- PdV3 (Pm-3m): AM05 cell volume (4 atoms) 53.85 Å³, volume per atom 13.46 Å³
- Y4Ir7Pb6 (Im-3m): DFT-HSE06 cell volume 690.1 Å³, number of atoms in the cell 34
- Pd2Th (I4/mmm): DFT-r2SCAN cell volume (Z = 4) 251.3 Å³
- Ag4Au (Ccce): MACE-MPA-0 (machine-learned potential) cell volume (20 atoms) 407.3 Å³, volume per atom 20.36 Å³
- In3AlP4 (R3m): PET-OMAD-S (machine-learned potential) cell volume (hexagonal axes) 578.3 Å³, number of formula units Z 3
- Ca2CdAs2 (Cmc21): HSE06+D3 cell volume 475.2 Å³, number of formula units Z 4
- Bi2Ge3S6 (R3m): r2SCAN+rVV10 cell volume (hexagonal axes) 757.4 Å³, number of formula units Z 3
- B-tantalum pentoxide (C2/c): DFT-PBEsol cell volume (28 atoms) 334.7 Å³
- AlBiPAs (P3m1): DFT-PBEsol cell volume (12 atoms) 323.7 Å³, volume per atom 26.97 Å³
- Mg2SiGeO6 (R3): SevenNet-0 (machine-learned potential) cell volume (hexagonal axes, 30 atoms) 287.6 Å³
- Ra3Cr2S6 (R-3c): DFT-r2SCAN cell volume (hexagonal axes) 1664 Å³, number of atoms in the cell 66
- HgNb3 (Pm-3n): DFT-r2SCAN cell volume 147.2 Å³, number of atoms in the cell 8
- WTaSiC3 (P3m1): DFT-HSE06 cell volume (Z = 1) 73.70 Å³
- GaHg5P2O (P-1): r2SCAN+rVV10 cell volume (Z = 8) 1631 Å³
- In2CuLiSe4 (I-4): PET-OMAD-S (machine-learned potential) cell volume 397.3 Å³, number of formula units Z 2
- Ga6Hf10N (P-31m): DFT-r2SCAN cell volume 309.1 Å³, number of formula units Z 1
- CsCr2Br7 (Fdd2): DFT-PBE cell volume 2540 Å³, number of formula units Z 8
- YGa2AlN4 (I-4): DFT-PBEsol cell volume (16 atoms) 200.7 Å³, volume per atom 12.54 Å³
- B5N3PAs (Imm2): PET-OMAD-S (machine-learned potential) cell volume 164.9 Å³, number of formula units Z 2
- lead metastannate (PbSnO3) (I4/mcm): DFT-r2SCAN cell volume 270.5 Å³, number of atoms in the cell 20
- In2AgNaSe4 (Ama2): PET-MAD-S 1.6 (machine-learned potential) cell volume (32 atoms) 932.6 Å³
- CaPd2Sn (Pmmn): DFT-r2SCAN cell volume (Z = 2) 170.7 Å³
- ZrTaSi2 (R-3m): DFT-PBE cell volume (hexagonal axes) 219.3 Å³, number of formula units Z 3, volume per atom 18.28 Å³
- Ga3AlPd10Mg2 (Amm2): SG4 cell volume (32 atoms) 466.3 Å³, volume per atom 14.57 Å³